First-principles data

crystal; symmetry; case; method; remark; result
Pmmn Ag3Sn(001) on R-3c TeO3(10-11); -; -; r2SCAN+rVV10; -; "shortest distance across the interface 1.97 Å; dipole-induced potential shift at the interface -1.66 eV"
La6RuPt3; P21/c; -; r²SCAN; -; "Fermi-level DOS projected onto La 5d orbitals (per eV per La atom) 0.69; Fermi-level DOS projected onto La 4f orbitals (per eV per La atom) 0.063; Fermi-level DOS projected onto Ru 4d orbitals (per eV per Ru atom) 0.18; Fermi-level DOS projected onto Pt 5d orbitals (per eV per Pt atom) 0.081"
orthorhombic silicon monoselenide (SiSe); Cmc21; -; derived from AMSET without the carriers' screening of phonons (r2SCAN's bands fitted to HSE06's, with spin-orbit coupling), and from the phonons' Boltzmann equation (r2SCAN+rVV10); -; dimensionless figure of merit at 600 K, optimized over hole concentration, with the phonon thermal conductivity scaled from 300 K 0.109
tetragonal strontium nickel molybdate (Sr2NiMoO6); I4/m; (001)-oriented surface; r2SCAN+U; -; surface formation energy 1.25 J/m^2
BaSbO3; Pm-3m; at 2 GPa; r²SCAN; -; "density of states within about 0.2 eV of the Fermi energy 0.135 states/eV per atom; Voigt–Reuss–Hill shear modulus 80.97 GPa; Hill Young's modulus EH 206.5 GPa; C11 278.8 GPa; C12 90.20 GPa; C44 73.12 GPa"
tetragonal Sc4Bi4TeSe3; I4mm; -; HSE12s; doubtful: it includes the strain energy of another functional's geometry; E_mix (ref. ScBiTe and ScBiSe, both P4/nmm) 14.74 meV atom⁻¹
BaIr2GaGe; I4mm; -; r²SCAN; -; "interband contribution to ε2 at 3 eV 16; interband contribution to ε2 at 5 eV 5.9"
La3Ni2Sn7; Cmmm; -; r²SCAN; -; "reflectance (λ = 450 nm) 54 %; reflectance (λ = 550 nm) 54 %; reflectance (λ = 633 nm) 54 %; reflectance (λ = 650 nm) 54 %"
monoclinic Pd5Au2O8; Cc; spin-restricted; r²SCAN; -; volume 13.2 Å³ per atom
tetragonal Cs2WBr2F4; I4/mmm; -; r2SCAN+U+rVV10; -; "calculated lowest direct bandgap 2.64 eV; calculated band gap including spin-orbit coupling 2.47 eV"
orthorhombic MoCoP; Pnma; (112)-oriented surface; r²SCAN; -; WF 4.60 eV
tetragonal LaTi2Ir2; I4/mmm; -; r²SCAN; -; "modulus of elasticity in shear 31.8 GPa; elastic modulus 88.7 GPa; ν 0.40; ρ_calc 10.3 g/cc; hydrostatic bulk modulus 142 GPa; Ranganathan–Ostoja-Starzewski anisotropy index 0.17"
orthorhombic ScIrGa4; Cmcm; -; r²SCAN; -; "real permittivity ε′ at 633 nm -1.3; imaginary part of the dielectric constant at a wavelength of 633 nm 25"
half-Heusler ScNiSb; -; -; r²SCAN; -; "Frohlich constant for electrons 0.246; electron-polaron binding energy Eb 7.8 meV; polaron-renormalized electron effective mass 0.87 mₑ; Fröhlich electron-phonon coupling parameter for holes 0.172; polaron binding energy Ep (holes) 5.4 meV; polaron effective mass mp* (holes) 0.46 mₑ"
tetragonal Mn2FeAl3; P4/mmm; (110)-oriented surface, slab thickness = 4.0 Å; r²SCAN; -; WF 4.59 eV
CaCuMg14O16; Pmmm; -; r2SCAN+U; -; "main component Vzz of the EFG tensor at Ca -3.95 ×10²¹ V/m²; asymmetry parameter η of the Ca EFG tensor 0.62; absolute value of eQV_zz/h at the calcium nucleus 3.89 MHz; highest nuclear quadrupole resonance frequency of calcium 0.800 MHz; main component Vzz of the EFG tensor at Cu 25.1 ×10²¹ V/m²; asymmetry parameter η of the Cu EFG tensor 0.43"
orthorhombic PtAlO4; Pmmm; -; r²SCAN; -; "density of states within about 0.4 eV of the Fermi energy 0.495 states/eV per atom; configurational energy (I41md ordering taken as zero) 129.6 meV atom⁻¹"
Ca5Ga2N4; Cmce; -; r²SCAN; -; "average Ca vibrational frequency ωav 205 cm⁻¹; average Ga vibrational frequency ωav 168 cm⁻¹; average N vibrational frequency ωav 404 cm⁻¹"
orthorhombic InGa4; Fmmm; -; r²SCAN; -; "mean Bader charge on indium atoms 0.13 e; mean Bader charge on gallium atoms -0.03 e"
CdIn6Cl8; R-3; -; r2SCAN+rVV10; -; conduction-band effective mass 1.40 mₑ
rhombohedral Bi3O3S; R-3; -; r2SCAN + spin-orbit coupling; The undoped crystal's own electrons and holes change the coefficient by 10 μV/K or more up to 10²¹ per cm³ at 300 K, up to 10²¹ at 600 K and up to 10²¹ at 900 K, and the second set's often at heavier doping and lower temperature too. Those values hang on the overlap, and on giving electrons and holes the same relaxation time. r2SCAN can close a real gap. HSE06 gives these bands no gap; "σ/τ at zero doping and T = 300 K 48 ×10¹⁸ per Ω m s; σ/τ at zero doping and T = 600 K 53 ×10¹⁸ per Ω m s; σ/τ at zero doping and T = 900 K 55 ×10¹⁸ per Ω m s"
monoclinic Na2AcScTe4; P2/m; -; r2SCAN+rVV10; -; "ΔE_hull 49 meV atom⁻¹; cohesive energy of the solid 4.02 eV per atom; ρ_calc 5.27 g/cc; E_form (SOC) -1.474 eV per atom"
CrPt2Al4; R-3m; -; r²SCAN; -; "C33 304.5 GPa; C44 80.47 GPa; highest spin magnetic moment among all atomic sites 3.272 Bohr magnetons; Voigt-Reuss-Hill Poisson ratio ν_VRH 0.258; vL (polycrystal) 5.716 km/s; polycrystalline shear wave velocity 3.265 km/s"
TiRe/ZnTe(110); -; -; r²SCAN; -; interfacial energy γ 0.43 J/m^2